Simulation summary

At the r2SCAN level, Sc₅SbSe₄ (No. 71) shows a unscreened plasma energy of free electrons of 4.68 eV, a least unscreened plasma energy over polarisations of 3.98 eV, a lowest plasmon of 18.06 eV, a sunlight absorbed by an opaque piece of 50 %, a daylight through a 10 nm film of 65 % and a width of hyperbolic range of 0.00 eV.
According to r2SCAN, RhPdAgF₆ (No. 102) has a mean Bader charge (Ag) of 0.89 e, a mean Bader charge (Pd) of 1.31 e, a mean Bader charge (Rh) of 1.67 e and a mean Bader charge (F) of -0.65 e.
According to r2SCAN, AlAuZr (No. 62) has a calculated band gap with spin-orbit coupling of 0.00 eV.
According to r2SCAN, Li7VO6 (R3) has a volume of 8 Å³/atom.